r2SCAN predicts that MgRu₄Sn₃ [I4/mmm] has an energy above the convex hull of 10 meV/atom, a cohesion energy of 4.74 eV atom⁻¹, a DOS at the Fermi level of 0.30 per eV per atom, an unrenormalized Sommerfeld coefficient γ_0 of 5.60 mJ/(mol K²), a density of 10.23 g/cm^3 and a formation energy E_f calculated with spin–orbit coupling (SOC) of -0.155 eV atom⁻¹.